{"compound": "LaCoIn", "space_group": "C2/m", "method": "DFT (r2SCAN)", "hull distance [meV per atom]": 111, "cohesive energy E_c [eV atom⁻¹]": 4.01, "density of states at the Fermi level [per eV per atom]": 0.50, "bare Sommerfeld coefficient [mJ/(mol K²)]": 3.54, "density [g/cm3]": 7.67}